{"formula": "HfTiS6", "sg": "Pm", "xc": "HSE06+D3", "formation energy per atom [eV atom⁻¹]": -1.3}
{"formula": "YOsSi", "sg": "P-62m", "xc": "r²SCAN", "formation energy per atom [eV atom⁻¹]": -0.7}